Calculated properties

* Cd3 Se3 Te2 Zn2 [Cm]: GLLB-SC electron effective mass 0.09 m_e
* Cu7 Pt4 Rh1 [P3̄m1]: r2SCAN electrons per atom (filled shells, Rh 4d) 8.3, band centre from the Fermi level (filled shells, Rh 4d) -2.61 eV, electrons per atom (filled shells, Pt 5d) 9.1, band centre from the Fermi level (filled shells, Pt 5d) -3.65 eV, electrons per atom (filled shells, Cu 3d) 9.8, band centre from the Fermi level (filled shells, Cu 3d) -2.58 eV
* Pd5CuHg3 [C2/m]: r2SCAN shear modulus 37 GPa, Young's modulus 103 GPa
* Ge3 Ir1 Te4 Y8 [R3̄m]: r2SCAN+rVV10 states at Fermi level with spin-orbit coupling 0.42 per eV per atom
* B2 MgRh, neutral vacancy on the Mg sublattice, Mg-rich growth conditions: r2SCAN (remark: ends as Rh on Mg's site beside a vacancy of Rh) unrelaxed formation energy 3.81 eV, change of net moment 0.0 μB
* Cd1 F6 Pb1 [R3̄]: PBEsol lowest optical phonon at the zone centre (negative if imaginary) 92.41 cm⁻¹
* Na1 Rb1 Te5 [Cm]: r2SCAN+rVV10 energy above hull 56 meV/atom, cohesive energy 2.60 eV/atom, density 4.86 g/cm³, formation energy with spin-orbit coupling -0.526 eV/atom
* Au3 Ca4 Cu1 [Pmm2]: r2SCAN width of hyperbolic range 0.00 eV, mean interband ε2 from 800 to 2500 nm 26